First-principles data

Q: What does r²SCAN give for Hf4Bi2SbAs (No. 164)?
A: The energy above the convex hull is 52 meV per atom, the cohesive energy per atom is 4.96 eV per atom, the total DOS at the Fermi energy is 0.28 per eV per atom, the bare Sommerfeld coefficient is 5.36 mJ/(mol K²), the theoretical density is 11.63 g/cm3 and the ΔEf with SOC is -0.525 eV per atom.